First-principles data

DFT-r2SCAN run on NaReO₄ (101) (I4₁/a) finished: surface energy = 0.2 J/m²